Simulation summary

Compound	Symmetry	Theory	Result
rhombohedral La4Te3	R-3m	HSE12s	conventional cell volume (hexagonal axes) 759.3 Å³; number of atoms in the cell 21; volume per atom 36.16 Å³
tetragonal RuCo3Al4	P4/mmm	MACE-MPA-0 (machine-learned potential)	unit cell volume (8 atoms) 97.06 Å³